Computed values

orthorhombic ordered Ta0.5Nb0.5O2 (space group Pmn2_1)
functional: MACE-MPA-0 (machine-learned potential)
shear modulus (Hill average): 68.51 GPa
Young's modulus (Hill average): 185.8 GPa
Poisson's ratio (Hill average): 0.356
longitudinal speed of sound in a polycrystal: 6.309 km/s
transverse speed of sound in a polycrystal: 2.985 km/s
elastic Debye temperature: 434.9 K

(001) orthorhombic Mn3O5B surface (space group Pbam), Mn3O6B2 termination above Mn3O4 and, on the other side, Mn3O4 termination above Mn3O6B2
functional: r2SCAN+U
mean surface energy: 0.96 J/m²
mean tensile surface stress averaged over directions: 2.1 N/m

tetragonal SeO2 (space group P4_12_12)
functional: r2SCAN meta-GGA
formation energy: -0.6 eV per atom
experiment: SeO2 (P42/mbc): formation enthalpy -230 kJ/mol (298 K)

tetragonal InCo3Sc4 (space group P4/mmm)
functional: r2SCAN meta-GGA
mean interband ε2 from 800 to 2500 nm: 22

orthorhombic Co3ErSi2 (space group Imma)
functional: r2SCAN meta-GGA
plasma frequency: 2.63 eV
rms Fermi velocity: 3.57 ×10⁵ m/s
resistivity times mean free path: 27.4 ×10⁻¹⁶ Ω m²
lowest plasma frequency: 1.83 eV
highest plasma frequency: 3.72 eV
resistivity times mean free path along best axis: 15.9 ×10⁻¹⁶ Ω m²

CaLaSi2, (001) film, about 13 Å thick (on the ordered crystal's own axes), with Ge for the outermost Si
functional: r2SCAN meta-GGA
density of states within about 0.2 eV of the Fermi level: 0.428 states/eV per atom

rhombohedral Ga4Ni3Li (space group R-3m)
functional: r2SCAN meta-GGA
magnetic moment: 0.0 μB per atom

hexagonal PtO2 (space group P6_3mc), O-site C, 2b position, fractional coordinates 1/3, 2/3, 0.39
functional: HSE06 hybrid DFT
remark: further charges may be stable
transition level above valence band (0/-1): 2.16 eV
transition level below conduction band (0/-1): 0.89 eV

trigonal BaSi2
functional: DFT-LDA
density of states within about 0.2 eV of the Fermi level: 0.358 states/eV per atom
mean Fermi velocity: 5.956 10⁵ m/s

triclinic Hf2ON2 (space group P1), Hf-site Fe, 1a position with (x, y, z) = (0.53, 0.76, 0.72)
functional: HSE06 hybrid DFT
transition level above valence band (0/-1): 0.48 eV
transition level below conduction band (0/-1): 2.68 eV
transition level above valence band (-1/-2): 1.89 eV
transition level below conduction band (-1/-2): 1.28 eV

orthorhombic Ba2Se3 (space group Cmc2_1)
functional: r2SCAN+rVV10
electron density of states mass: 3.5 m_e
effective density of conduction states at 300 K: 1.6e+20 per cm³
distance to the next conduction band: 0.08 eV
hole mass: 0.49 m_e
hole density of states mass: 2.5 m_e
effective density of valence states at 300 K: 9.7e+19 per cm³

hexagonal CuPdIrMg3Y3 (space group P-6)
functional: r2SCAN meta-GGA
absorption of a small sphere in water (400 to 700 nm): 20 μm²/μm³
absorption of a small sphere in water (700 to 1350 nm): 5.5 μm²/μm³

rhombohedral PdAgBa3O6 (space group R-3c)
functional: r2SCAN meta-GGA
states at the Fermi level per eV per atom of its element (Ag 4d): 1.08
states at the Fermi level per eV per atom of its element (Ba 5d): 0.042
states at the Fermi level per eV per atom of its element (Pd 4d): 0.28
states at the Fermi level per eV per atom of its element (O 2p): 0.41

SrGaGeH (space group P3m1)
functional: r2SCAN + spin-orbit coupling
remark: The undoped crystal's own electrons and holes change the coefficient by 10 μV/K or more up to 10¹⁸ per cm³ at 900 K, and the second set's often at heavier doping and lower temperature too. Those values hang on the gap, and on giving electrons and holes the same relaxation time. r2SCAN usually makes a gap too narrow. HSE06 gives these bands a gap of 0.97 eV
undoped Seebeck coefficient (600 K): -212 μV/K
undoped Seebeck coefficient (900 K): -176 μV/K

trigonal Ru2NiSr3O9 (space group P-3m1)
functional: r2SCAN+U
largest spin moment within a sphere: 1.71 μB

orthorhombic Cs2CmNb2O7 (space group Cmcm)
functional: r2SCAN meta-GGA
net moment: 0.00 μB per formula unit

orthorhombic PdFr2P2 (space group Cmcm)
functional: r2SCAN+rVV10
nearest neighbours (P–P): 2.17 Å
nearest neighbours (Pd–P): 2.41 Å
nearest neighbours (Fr–Pd): 3.58 Å
nearest neighbours (Fr–P): 3.67 Å

monoclinic LaN2 (space group C2/c)
functional: r2SCAN+rVV10
volume: 14 Å³ per atom

Ni(100) on TbMg(100)
functional: r2SCAN+rVV10
work of separation: 3.67 J/m²
shortest distance across: 2.50 Å
contact potential: 2.19 eV

Sn2Te2Se (space group Cmc21)
functional: WC
density of states within about 0.2 eV of the Fermi level: 0.524 states/eV per atom

tetragonal Ga5CsTe8 (space group I-4m2)
functional: HSE06 hybrid DFT
calculated least direct gap: 1.45 eV

tetragonal NbSiSb (space group P4/nmm)
functional: r2SCAN meta-GGA
plasma frequency: 2.31 eV
rms Fermi velocity: 4.88 ×10⁵ m/s
resistivity times mean free path: 47.5 ×10⁻¹⁶ Ω m²
lowest plasma frequency: 2.26 eV
highest plasma frequency: 2.34 eV
resistivity times mean free path along best axis: 44.9 ×10⁻¹⁶ Ω m²

tetragonal PuBi2O4Cl (space group P4/mmm)
functional: r2SCAN meta-GGA
sizes of spin moments (with spin-orbit coupling, Pu): 4.08 μB
net spin moment (with spin-orbit coupling): 4.54 μB per formula unit

crystalline TiZrN2 gate electrode on a-Al2O3, with 7 O/nm² at the interface
functional: r2SCAN meta-GGA
remark: a learned potential made the glass; this method failed its lab check
effective work function: 5.503 eV